r2SCAN+rVV10 predicts that melt-quenched amorphous Sb35Te65 (at.%) (remark: a learned potential made the glass) has a ρ of 5.898 g/cm3, an elastic modulus of 20.973 GPa, an average atomic coordination of 2.672 and an energy of formation of 0.011 eV per atom. rev-vdW-DF2 gives BiTe3Y (R3m) a mass density of 6.59 g/cm3 and a decomposition energy ΔEd (compound minus competing phases) of 22 meV per atom. As measured, BiTe3Y (Bi2Te2S type, R-3m) has a density of 6.78 g/cm³ (directly measured density). DFT (r2SCAN) gives Cu4P2Y (P42/mnm) a mass density of 6.85 g/cm3, a decomposition energy ΔEd (compound minus competing phases) of -7 meV per atom, an atomization energy per atom of 4.39 eV per atom and a density of states at the Fermi level of 0.23 per eV per atom. DFT (r2SCAN) gives Ti2MnRu (P4/mmm) a mass density of 7.46 g/cm3. r2SCAN+rVV10 gives Fe3Co2Rh (P4/mmm) a mass density of 8.97 g/cm3, a decomposition energy ΔEd (compound minus competing phases) of 11 meV per atom, an atomization energy per atom of 5.30 eV per atom and a density of states at the Fermi level of 0.49 per eV per atom. DFT (r2SCAN) gives a-Co86Y14 (at.%) (remark: a learned potential made the glass) a ρ of 7.811 g/cm3 and an energy of formation of 0.032 eV per atom. r2SCAN+rVV10 predicts that amorphous Hf82Ta18 oxide (remark: a learned potential made the glass) has a ρ of 9.22 g/cm3. DFT (r2SCAN) predicts that CoMoN4V (P4122) has a mass density of 6.31 g/cm3 and an atomization energy per atom of 5.27 eV per atom. DFT (r2SCAN) gives ZrFe5Ge (P63/mmc) a mass density of 7.62 g/cm3, a decomposition energy ΔEd (compound minus competing phases) of 208 meV per atom, an atomization energy per atom of 4.76 eV per atom and a density of states at the Fermi level of 0.45 per eV per atom. DFT (r2SCAN) predicts that CoSn (P63/mmc) has a mass density of 8.53 g/cm3, an atomization energy per atom of 3.91 eV per atom and a density of states at the Fermi level of 0.507 per eV per atom. r2SCAN+rVV10 predicts that Cs2HfS4Zn (C2/c) has a mass density of 4.41 g/cm3 and an atomization energy per atom of 4.28 eV per atom. r2SCAN+rVV10 gives melt-quenched amorphous Hf0.57Al0.43O1.254N0.354 (remark: a learned potential made the glass) a ρ of 7.44 g/cm3. r2SCAN+rVV10 gives melt-quenched amorphous Ge7As31Se62 (at.%) (remark: a learned potential made the glass) a ρ of 4.287 g/cm3, an elastic modulus of 13.019 GPa, an average atomic coordination of 2.453, an average bond length of 2.414 Å and an energy of formation of -0.068 eV per atom. DFT (r2SCAN) gives Al5AsP2Sb2 (I-4m2) a mass density of 3.521 g/cm3, an average distance from each atom to its closest neighbor of 2.487 Å, a unit-cell parameter a of 4.099 Å, a cell parameter along the c axis of 28.93 Å and an average nearest-neighbor distance at the 4-coordinate Al site of 2.512 Å. DFT (r2SCAN) gives H2OZn2 (I-4m2) a mass density of 4.38 g/cm3, a decomposition energy ΔEd (compound minus competing phases) of 102 meV per atom and an atomization energy per atom of 2.64 eV per atom. r2SCAN+rVV10 predicts that LaAu2Bi (P63/mmc) has a mass density of 12.34 g/cm3, a decomposition energy ΔEd (compound minus competing phases) of 5 meV per atom, an atomization energy per atom of 4.35 eV per atom and a density of states at the Fermi level of 0.24 per eV per atom. r2SCAN+rVV10 predicts that As2Au3Cs3 (R-3m) has a mass density of 7.32 g/cm3, a decomposition energy ΔEd (compound minus competing phases) of -56 meV per atom and an atomization energy per atom of 3.08 eV per atom. r2SCAN+rVV10 gives Hg5Se (C2/m) a mass density of 11.90 g/cm3, an atomization energy per atom of 1.09 eV per atom and a density of states at the Fermi level of 0.28 per eV per atom. r2SCAN+D4 gives C4H2O2SCl2 (C2/c) a mass density of 1.86 g/cm3. r2SCAN+rVV10 gives Li4O5Ta (C2/m) a mass density of 5.28 g/cm3, a decomposition energy ΔEd (compound minus competing phases) of 91 meV per atom and an atomization energy per atom of 5.33 eV per atom. DFT (r2SCAN) gives SrPtPb (P213) a mass density of 9.024 g/cm3, an average distance from each atom to its closest neighbor of 2.849 Å, a unit-cell parameter a of 7.118 Å and an average nearest-neighbor distance at the 3-coordinate Pb site of 2.692 Å. DFT (r2SCAN) predicts that Ir6La4O19 (I23) has a mass density of 8.98 g/cm3, an atomization energy per atom of 5.78 eV per atom and a density of states at the Fermi level of 0.185 per eV per atom. DFT (r2SCAN) predicts that Bi4F2OSr8 (I4/mmm) has a mass density of 5.86 g/cm3, a decomposition energy ΔEd (compound minus competing phases) of 22 meV per atom and an atomization energy per atom of 3.87 eV per atom. r2SCAN+rVV10 gives IrBe4Al (F-43m) a mass density of 7.53 g/cm3, a decomposition energy ΔEd (compound minus competing phases) of -182 meV per atom and an atomization energy per atom of 5.10 eV per atom. r2SCAN+rVV10 gives melt-quenched amorphous (La2O3)0.376(Al2O3)0.224(HfO2)0.4 (remark: a learned potential made the glass) a ρ of 6.31 g/cm3. r2SCAN+U+rVV10 predicts that Ca7CuO32W8 (P-4) has a mass density of 6.45 g/cm3 and a decomposition energy ΔEd (compound minus competing phases) of 38 meV per atom. DFT (r2SCAN) gives L13 CuPt3 a mass density of 18.62 g/cm3, a decomposition energy ΔEd (compound minus competing phases) of -19 meV per atom, an atomization energy per atom of 5.38 eV per atom and a density of states at the Fermi level of 0.73 per eV per atom. r2SCAN+rVV10 predicts that amorphous In43Zn28Ga20Hf9 oxide (remark: a learned potential made the glass) has a ρ of 6.554 g/cm3, an elastic modulus of 109.004 GPa, an average cation coordination of 5.084, an average bond length of 2.067 Å and an energy of formation of -1.989 eV per atom. DFT (r2SCAN) predicts that Ge2Sc3 (I4/mcm) has a mass density of 4.64 g/cm3, a decomposition energy ΔEd (compound minus competing phases) of 52 meV per atom, an atomization energy per atom of 4.84 eV per atom and a density of states at the Fermi level of 0.47 per eV per atom. DFT (r2SCAN) predicts that LaMo2N6Y (P1) has a mass density of 5.08 g/cm3, a decomposition energy ΔEd (compound minus competing phases) of 29 meV per atom and an atomization energy per atom of 5.88 eV per atom. r2SCAN+U gives NiO3Pd2 (P42/mmc) a mass density of 7.39 g/cm3 and a density of states at the Fermi level of 0.265 per eV per atom. DFT (r2SCAN) predicts that Hf6In2N (P-3m1) has a mass density of 12.43 g/cm3, a decomposition energy ΔEd (compound minus competing phases) of 37 meV per atom, an atomization energy per atom of 5.89 eV per atom and a density of states at the Fermi level of 0.62 per eV per atom.